Within r2SCAN+rVV10, a-Zr₂₉.₉Y₄.₁O₆₆ (remark: a learned potential made the glass) is found to have a Cahill-Pohl minimum thermal conductivity at 300 K of 1.1 W/(m K), a Cahill-Pohl minimum thermal conductivity at high temperature of 1.3 W/(m K), a longitudinal speed of sound of 6.04 km/s and a transverse speed of sound of 3.13 km/s.
amorphous La75Hf25 oxide was studied in r2SCAN+rVV10 (remark: a learned potential made the glass), where its Cahill-Pohl minimum thermal conductivity at 300 K equals 0.74 W/(m K), its Cahill-Pohl minimum thermal conductivity at high temperature equals 0.80 W/(m K), its longitudinal speed of sound equals 4.55 km/s and its transverse speed of sound equals 2.27 km/s.
a-Ta₁₂.₃La₁₂Hf₉O₆₆.₇ was studied in r2SCAN+rVV10 (remark: a learned potential made the glass), where its Cahill-Pohl minimum thermal conductivity at 300 K equals 0.77 W/(m K), its Cahill-Pohl minimum thermal conductivity at high temperature equals 0.83 W/(m K), its longitudinal speed of sound equals 4.27 km/s and its transverse speed of sound equals 2.22 km/s.
amorphous Zr2Al2O7 was studied in r2SCAN+rVV10 (remark: a learned potential made the glass), where its Cahill-Pohl minimum thermal conductivity at 300 K equals 1.2 W/(m K), its Cahill-Pohl minimum thermal conductivity at high temperature equals 1.4 W/(m K), its longitudinal speed of sound equals 6.50 km/s and its transverse speed of sound equals 3.42 km/s.
Within r2SCAN+rVV10, a-Hf₂₂.₂Ba₁₆.₇O₆₁.₁ (remark: a learned potential made the glass) is found to have a Cahill-Pohl minimum thermal conductivity at 300 K of 0.63 W/(m K), a Cahill-Pohl minimum thermal conductivity at high temperature of 0.66 W/(m K), a longitudinal speed of sound of 3.78 km/s and a transverse speed of sound of 1.98 km/s.
Within r2SCAN+rVV10, a-Ta₂₀.₁Ge₉.₉O₇₀ (remark: a learned potential made the glass) is found to have a Cahill-Pohl minimum thermal conductivity at 300 K of 0.74 W/(m K), a Cahill-Pohl minimum thermal conductivity at high temperature of 0.78 W/(m K), a longitudinal speed of sound of 3.85 km/s and a transverse speed of sound of 2.24 km/s.
a-Si₂₁.₃O₅₄.₇Li₂₄ was studied in r2SCAN+rVV10 (remark: a learned potential made the glass), where its Cahill-Pohl minimum thermal conductivity at 300 K equals 1.2 W/(m K), its Cahill-Pohl minimum thermal conductivity at high temperature equals 1.4 W/(m K), its longitudinal speed of sound equals 5.95 km/s and its transverse speed of sound equals 3.52 km/s.
Within r2SCAN+rVV10, a-Si₂₂.₁Al₁₈.₁O₃₇.₁N₂₂.₇ (remark: a learned potential made the glass) is found to have a Cahill-Pohl minimum thermal conductivity at 300 K of 1.4 W/(m K), a Cahill-Pohl minimum thermal conductivity at high temperature of 1.9 W/(m K), a longitudinal speed of sound of 8.03 km/s and a transverse speed of sound of 4.66 km/s.
Within r2SCAN+rVV10, a-Si₂₆.₁Al₁₀.₃Ba₃.₂O₃₉.₉N₂₀.₆ (remark: a learned potential made the glass) is found to have a Cahill-Pohl minimum thermal conductivity at 300 K of 1.2 W/(m K), a Cahill-Pohl minimum thermal conductivity at high temperature of 1.5 W/(m K), a longitudinal speed of sound of 6.86 km/s and a transverse speed of sound of 3.91 km/s.
Within r2SCAN+rVV10, a-Ti₂₇.₆Bi₆.₉O₆₅.₅ (remark: a learned potential made the glass) is found to have a Cahill-Pohl minimum thermal conductivity at 300 K of 1.0 W/(m K), a Cahill-Pohl minimum thermal conductivity at high temperature of 1.2 W/(m K), a longitudinal speed of sound of 5.34 km/s and a transverse speed of sound of 2.85 km/s.
amorphous germanium-tellurium-selenium (17 at.% Ge, 15 at.% Te and 68 at.% Se) was studied in r2SCAN+rVV10 (remark: a learned potential made the glass; its conductivities tend to be high), where its Cahill-Pohl minimum thermal conductivity at 300 K equals 0.24 W/(m K), its Cahill-Pohl minimum thermal conductivity at high temperature equals 0.24 W/(m K), its longitudinal speed of sound equals 2.09 km/s and its transverse speed of sound equals 1.12 km/s.
a-Hf₂₀.₆Ba₁₉O₆₀.₃ was studied in r2SCAN+rVV10 (remark: a learned potential made the glass), where its Cahill-Pohl minimum thermal conductivity at 300 K equals 0.59 W/(m K), its Cahill-Pohl minimum thermal conductivity at high temperature equals 0.62 W/(m K), its longitudinal speed of sound equals 3.66 km/s and its transverse speed of sound equals 1.91 km/s.
Within r2SCAN+rVV10, amorphous germanium-antimony-tellurium-selenium (23 at.% Ge, 18 at.% Sb, 48 at.% Te and 11 at.% Se) (remark: a learned potential made the glass; its conductivities tend to be high) is found to have a Cahill-Pohl minimum thermal conductivity at 300 K of 0.25 W/(m K), a Cahill-Pohl minimum thermal conductivity at high temperature of 0.25 W/(m K), a longitudinal speed of sound of 2.26 km/s and a transverse speed of sound of 1.21 km/s.
Within r2SCAN+rVV10, amorphous Ga63Zn32Sn5 oxide (remark: a learned potential made the glass) is found to have a Cahill-Pohl minimum thermal conductivity at 300 K of 0.98 W/(m K), a Cahill-Pohl minimum thermal conductivity at high temperature of 1.1 W/(m K), a longitudinal speed of sound of 5.17 km/s and a transverse speed of sound of 2.70 km/s.
Within r2SCAN+rVV10, amorphous Si52N23H18B7 at 2.011 g/cm³ (remark: a learned potential made the glass) is found to have a Cahill-Pohl minimum thermal conductivity at 300 K of 1.1 W/(m K), a Cahill-Pohl minimum thermal conductivity at high temperature of 1.4 W/(m K), a longitudinal speed of sound of 7.16 km/s and a transverse speed of sound of 4.25 km/s.
amorphous arsenic-tellurium (41 at.% As and 59 at.% Te) was studied in r2SCAN+rVV10 (remark: a learned potential made the glass; its conductivities tend to be high), where its Cahill-Pohl minimum thermal conductivity at 300 K equals 0.25 W/(m K), its Cahill-Pohl minimum thermal conductivity at high temperature equals 0.25 W/(m K), its longitudinal speed of sound equals 2.22 km/s and its transverse speed of sound equals 1.19 km/s.
a-C:H (36 at.% H, 2.627 g/cm3) was studied in r2SCAN+rVV10 (remark: a learned potential made the glass; the glass is under strong stress), where its Cahill-Pohl minimum thermal conductivity at 300 K equals 2.0 W/(m K), its Cahill-Pohl minimum thermal conductivity at high temperature equals 5.8 W/(m K), its longitudinal speed of sound equals 14.3 km/s and its transverse speed of sound equals 8.35 km/s.
a-Ca₁₆.₆Al₁₅.₃Si₉.₅O₅₈.₆ was studied in r2SCAN+rVV10 (remark: a learned potential made the glass), where its Cahill-Pohl minimum thermal conductivity at 300 K equals 1.1 W/(m K), its Cahill-Pohl minimum thermal conductivity at high temperature equals 1.3 W/(m K), its longitudinal speed of sound equals 6.26 km/s and its transverse speed of sound equals 3.36 km/s.
Within r2SCAN+rVV10, amorphous Ge36Se32Te32 (remark: a learned potential made the glass; its conductivities tend to be high) is found to have a Cahill-Pohl minimum thermal conductivity at 300 K of 0.26 W/(m K), a Cahill-Pohl minimum thermal conductivity at high temperature of 0.26 W/(m K), a longitudinal speed of sound of 2.26 km/s and a transverse speed of sound of 1.24 km/s.
amorphous boron-carbon (47 at.% B and 53 at.% C, 2.710 g/cm3) was studied in r2SCAN+rVV10 (remark: a learned potential made the glass), where its Cahill-Pohl minimum thermal conductivity at 300 K equals 1.9 W/(m K), its Cahill-Pohl minimum thermal conductivity at high temperature equals 4.5 W/(m K), its longitudinal speed of sound equals 13.6 km/s and its transverse speed of sound equals 8.08 km/s.
Within r2SCAN+rVV10, amorphous Si87Zr13 oxynitride with 57% N (remark: a learned potential made the glass) is found to have a Cahill-Pohl minimum thermal conductivity at 300 K of 1.4 W/(m K), a Cahill-Pohl minimum thermal conductivity at high temperature of 1.8 W/(m K), a longitudinal speed of sound of 7.91 km/s and a transverse speed of sound of 4.56 km/s.
amorphous La50Nb50 oxide was studied in r2SCAN+rVV10 (remark: a learned potential made the glass), where its Cahill-Pohl minimum thermal conductivity at 300 K equals 0.76 W/(m K), its Cahill-Pohl minimum thermal conductivity at high temperature equals 0.82 W/(m K), its longitudinal speed of sound equals 4.43 km/s and its transverse speed of sound equals 2.24 km/s.
Within r2SCAN+rVV10, a-Si₀.₃₄₅B₀.₅N₀.₁₅₅:H (16 at.% H, 2.162 g/cm3) (remark: a learned potential made the glass) is found to have a Cahill-Pohl minimum thermal conductivity at 300 K of 1.5 W/(m K), a Cahill-Pohl minimum thermal conductivity at high temperature of 2.1 W/(m K), a longitudinal speed of sound of 8.79 km/s and a transverse speed of sound of 5.20 km/s.
a-In₂₁.₇Hf₉.₅Al₆.₉O₆₁.₉ was studied in r2SCAN+rVV10 (remark: a learned potential made the glass), where its Cahill-Pohl minimum thermal conductivity at 300 K equals 0.90 W/(m K), its Cahill-Pohl minimum thermal conductivity at high temperature equals 1.0 W/(m K), its longitudinal speed of sound equals 4.89 km/s and its transverse speed of sound equals 2.51 km/s.
amorphous Al89La11 oxynitride with 43% N was studied in r2SCAN+rVV10 (remark: a learned potential made the glass), where its Cahill-Pohl minimum thermal conductivity at 300 K equals 1.3 W/(m K), its Cahill-Pohl minimum thermal conductivity at high temperature equals 1.7 W/(m K), its longitudinal speed of sound equals 7.73 km/s and its transverse speed of sound equals 4.29 km/s.
Within r2SCAN+rVV10, a-Ta₂₂Ge₅Ti₂.₇O₇₀.₃ (remark: a learned potential made the glass) is found to have a Cahill-Pohl minimum thermal conductivity at 300 K of 0.77 W/(m K), a Cahill-Pohl minimum thermal conductivity at high temperature of 0.83 W/(m K), a longitudinal speed of sound of 4.11 km/s and a transverse speed of sound of 2.27 km/s.
amorphous antimony-sulfur (57 at.% Sb and 43 at.% S) was studied in r2SCAN+rVV10 (remark: a learned potential made the glass; its conductivities tend to be high), where its Cahill-Pohl minimum thermal conductivity at 300 K equals 0.31 W/(m K), its Cahill-Pohl minimum thermal conductivity at high temperature equals 0.32 W/(m K), its longitudinal speed of sound equals 2.56 km/s and its transverse speed of sound equals 1.40 km/s.
a-Hf₂₆.₉Al₆.₇Si₅.₉O₃₀.₃N₃₀.₃ was studied in r2SCAN+rVV10 (remark: a learned potential made the glass), where its Cahill-Pohl minimum thermal conductivity at 300 K equals 0.98 W/(m K), its Cahill-Pohl minimum thermal conductivity at high temperature equals 1.1 W/(m K), its longitudinal speed of sound equals 5.20 km/s and its transverse speed of sound equals 2.73 km/s.
amorphous germanium-antimony-tellurium-selenium (22 at.% Ge, 9 at.% Sb, 45 at.% Te and 24 at.% Se) was studied in r2SCAN+rVV10 (remark: a learned potential made the glass; its conductivities tend to be high), where its Cahill-Pohl minimum thermal conductivity at 300 K equals 0.25 W/(m K), its Cahill-Pohl minimum thermal conductivity at high temperature equals 0.26 W/(m K), its longitudinal speed of sound equals 2.28 km/s and its transverse speed of sound equals 1.24 km/s.
Within r2SCAN+rVV10, amorphous 83SiO2·17P2O5 (remark: a learned potential made the glass) is found to have a Cahill-Pohl minimum thermal conductivity at 300 K of 1.0 W/(m K), a Cahill-Pohl minimum thermal conductivity at high temperature of 1.2 W/(m K), a longitudinal speed of sound of 5.64 km/s and a transverse speed of sound of 3.32 km/s.
Within r2SCAN+rVV10, amorphous germanium-silicon-antimony-tellurium (29 at.% Ge, 24 at.% Si, 16 at.% Sb and 31 at.% Te) (remark: a learned potential made the glass; its conductivities tend to be high) is found to have a Cahill-Pohl minimum thermal conductivity at 300 K of 0.39 W/(m K), a Cahill-Pohl minimum thermal conductivity at high temperature of 0.40 W/(m K), a longitudinal speed of sound of 3.13 km/s and a transverse speed of sound of 1.78 km/s.
Within r2SCAN+rVV10, a-Al₂₀.₉Hf₁₆.₄O₅₉.₅N₃.₁ (remark: a learned potential made the glass) is found to have a Cahill-Pohl minimum thermal conductivity at 300 K of 1.1 W/(m K), a Cahill-Pohl minimum thermal conductivity at high temperature of 1.3 W/(m K), a longitudinal speed of sound of 5.69 km/s and a transverse speed of sound of 3.05 km/s.